First-principles data

With r2SCAN+rVV10, we obtain for the 121Sb Mössbauer spectrum of ordered Cs<sub>0.5</sub>K<sub>1.5</sub>AgSb [Pm, No. 6] an average isomer shift relative to InSb of 1.07 mm/s. Calculations on electrons in ZrSe2S [P21/m] with HSE06 + spin-orbit coupling yield a Seebeck coefficient (1e+18 cm⁻³ doping, 300 K) of -508 μV K⁻¹, a Seebeck coefficient (1e+19 cm⁻³ doping, 300 K) of -314 μV K⁻¹, a Seebeck coefficient (1e+20 cm⁻³ doping, 300 K) of -144 μV K⁻¹ and a Seebeck coefficient (1e+21 cm⁻³ doping, 300 K) of -45 μV K⁻¹. With PBEsol+D3, we obtain for BeZn<sub>2</sub>CdSeTe<sub>3</sub> [Pm, No. 6] (under 8 GPa) a cell volume per atom of 23 A^3/atom. With hybrid DFT (HSE06), we obtain for K2HfCl2I4 [C2/m] (-1.2% uniaxial strain along [001]) a computed E<sub>gap</sub> of 3.0 eV. With r2SCAN+rVV10, we obtain for AgScTe<sub>2</sub> [R3m, No. 160] a Pugh ratio (K/G) of 3.59, a longitudinal sound velocity of 3.54 km/s, a S-wave velocity V<sub>S</sub> of 1.59 km/s, an average acoustic velocity of 1.80 km/s, a T<sub>Debye</sub> of 175 K and a κ<sub>L</sub>,min of 0.40 W m-1 K-1. With r2SCAN+U+rVV10, we obtain for NH<sub>4</sub>FeCl<sub>4</sub> [I4<sub>1</sub>/a, No. 88] a computed E<sub>gap</sub> of 2.8 eV. With r2SCAN shifted to the HSE06 gap, we obtain for NaCd(BF<sub>4</sub>)F<sub>2</sub> [C2, No. 5] a b-axis refractive index at 589 nm of 1.40, a n (λ = 589 nm, E at 36° to c) of 1.40 and a n(589 nm) at 38° from the a axis of 1.41. Calculations on ordered W<sub>0.5</sub>Mo<sub>0.5</sub>Si<sub>0.5</sub>Ge<sub>1.5</sub> [Cm, No. 8] (+0.5% [100] uniaxial strain) with DFT (PBEsol) yield a lowest optical phonon frequency at Γ (imaginary shown as negative) of 125.0 cm-1. Calculations on Ti<sub>2</sub>TaBi [P4/mmm, No. 123] with DFT-LDA yield a ΔE<sub>f</sub> of -0.2 eV atom⁻¹. Calculations on ScAg<sub>2</sub>Al [P6<sub>3</sub>/mmc, No. 194] with DFT (r2SCAN) yield a plasma energy of 4.33 eV, a Fermi-surface rms average of v<sub>F</sub> of 4.88 ×10⁵ m/s, a ρ<sub>0λ</sub> product of 13.9 ×10⁻¹⁶ Ω m², a minimum plasma energy ħω_p of 3.46 eV, a maximum plasma frequency of 4.70 eV and a ρλ product along the best axis of 12.4 ×10⁻¹⁶ Ω m². Calculations on Zn<sub>2</sub>In<sub>2</sub>S<sub>5</sub> [R3m, No. 160] with r2SCAN+rVV10 and r2SCAN yield a ν of the strongest IR band of 226 cm-1, an infrared intensity I<sub>IR</sub> of the strongest IR-active phonon of 729 km/mol, an IR intensity summed over all modes of 3097 km/mol and a wavenumber of the highest-lying longitudinal polar phonon of 409 cm-1. With DFT (r2SCAN), we obtain for ordered CuIn<sub>0.5</sub>Al<sub>0.5</sub>Se<sub>2</sub> [I-4, No. 82] a ΔE<sub>f</sub> of -0.7 eV atom⁻¹. With optPBE-vdW, we obtain for CaFe<sub>7</sub>O<sub>12</sub> [Im-3, No. 204] (remark: not the ground state) a computed E<sub>gap</sub> of 0.0 eV. With r2SCAN with HSE06 band edges, we obtain for Li on Ca's site in SrCa3Hf4O12 [Pm] (site 1b at 0.98 0.5 0.91, in the growth that favours it most) a ΔH<sub>f</sub> (E<sub>F</sub> = E<sub>VBM</sub> + E<sub>g</sub>/2) of -0.05 eV. With DFT (r2SCAN), we obtain for Sc<sub>2</sub>In<sub>3</sub> [P4/m, No. 83] a C16 of -2.0 GPa. With DFT (r2SCAN), we obtain for ZrPS [Immm, No. 71] an ε<sub>2</sub>^inter(0.5 eV) of 15, an ε<sub>2</sub>^inter(0.75 eV) of 9.4, an ε<sub>2</sub>^inter(1 eV) of 6.5, an ε<sub>2</sub>^inter(1.25 eV) of 4.7, an ε<sub>2</sub>^inter(1.5 eV) of 4.1 and an ε<sub>2</sub>^inter(2 eV) of 4.7. With r2SCAN + spin-orbit coupling, we obtain for mobile holes (h⁺) in Bi<sub>3</sub>TaO<sub>7</sub> [C222<sub>1</sub>, No. 20] a Seebeck coefficient (1e+18 cm⁻³ doping, 600 K) of 767 μV K⁻¹, a Seebeck coefficient (1e+19 cm⁻³ doping, 600 K) of 569 μV K⁻¹, a Seebeck coefficient (1e+20 cm⁻³ doping, 600 K) of 370 μV K⁻¹ and a Seebeck coefficient (1e+21 cm⁻³ doping, 600 K) of 174 μV K⁻¹. With phonons alone in r2SCAN, at 300 K, we obtain for Zr<sub>2</sub>BS [P6<sub>3</sub>/mmc, No. 194] an electron mean free path λ at 300 K (r2SCAN) of 5.9 nm. Calculations on Ca<sub>2</sub>HfH<sub>8</sub> [Imm2, No. 44] with DFT (r2SCAN) yield a cell volume per atom of 9 A^3/atom. Calculations on PtAuCuIn [I-4m2, No. 119] with r2SCAN+SOC yield a N(E) within ~0.2 eV of E<sub>F</sub> of 0.279 states/eV per atom and an average Fermi velocity of 9.840 10⁵ m/s. Calculations on In substituting for Cd (In<sub>Cd</sub>) in orthorhombic copper cadmium germanium sulfide (at the chemical potential limit most favorable to the defect) with r2SCAN with HSE06 band edges yield a ΔH<sub>f</sub> (E<sub>F</sub> = E<sub>VBM</sub> + E<sub>g</sub>/2) of 0.47 eV. Calculations on KAuC<sub>2</sub> [P4<sub>2</sub>/mmc, No. 131] with DFT-LDA yield a total (electronic + ionic) dielectric constant of 10. With r2SCAN+rVV10, we obtain for C<sub>8</sub>H<sub>9</sub>ClO<sub>2</sub> [Pnma, No. 62] an oxygen electric field gradient (V<sub>zz</sub>) of 17.4 ×10²¹ V/m², an asymmetry parameter η of the O EFG tensor of 0.67, a magnitude of e²qQ/h at the O site of 10.8 MHz, a highest-frequency O NQR line of 3.02 MHz, a chlorine electric field gradient (V<sub>zz</sub>) of 34.5 ×10²¹ V/m² and an asymmetry parameter η of the Cl EFG tensor of 0.09. With HSE06+D3, we obtain for silicon monotelluride (SiTe) [Cmc2<sub>1</sub>, No. 36] a cell volume per atom of 26 A^3/atom. With DFT (r2SCAN), we obtain for Au2In [Cmc21] an electron occupation of the 5d subshell per gold atom of 9.7, an Au 5d-band center vs. E<sub>F</sub> (occupied states) of -4.74 eV, an electron occupation of the 5s subshell per indium atom of 1.4, an In 5s-band center vs. E<sub>F</sub> (occupied states) of -5.83 eV, an electron occupation of the 5p subshell per indium atom of 2.2 and an In 5p-band center vs. E<sub>F</sub> (occupied states) of -3.85 eV. With DFT (r2SCAN), we obtain for Ta<sub>2</sub>WGe<sub>6</sub> [C222, No. 21] a density of states at the Fermi energy including spin-orbit interaction of 0.26 per eV per atom. Calculations on BiGaTe3 [P21/m] with r2SCAN+rVV10 yield a m<sub>n</sub>* at 6° to the bc-plane normal of 0.15 m_0, an electron mass parallel to the b-axis of 0.18 m_0 and an effective electron mass at 6° to the c direction of 1.4 m_0. Calculations on Ta<sub>4</sub>P [Cmcm, No. 63] (NSP calculation) with r2SCAN+rVV10 yield a cell volume per atom of 17 A^3/atom. Calculations on K3Se3Cl [Amm2] with r2SCAN+rVV10 yield a cell volume per atom of 31 A^3/atom. With DFT (r2SCAN), we obtain for Bi<sub>3</sub>O<sub>2</sub>(PO<sub>4</sub>)<sub>2</sub> [P-1, No. 2] an electron occupation of the 2p subshell per oxygen atom of 5.0 and an O 2p-band center vs. E<sub>F</sub> (occupied states) of -2.67 eV. Calculations on HfTa<sub>2</sub>MoC<sub>3</sub> [R3m, No. 160] with OFR2 yield a N(E) within ~0.4 eV of E<sub>F</sub> of 0.292 states/eV per atom. Calculations on O on P's site in InAl2P3 [Cc] (site 4a at 0.14 0.09 0.39, in the growth that favours it most) with r2SCAN with HSE06 band edges (remark: further charges may be stable) yield a ΔH<sub>f</sub> (E<sub>F</sub> = E<sub>VBM</sub> + E<sub>g</sub>/2) of 2.39 eV.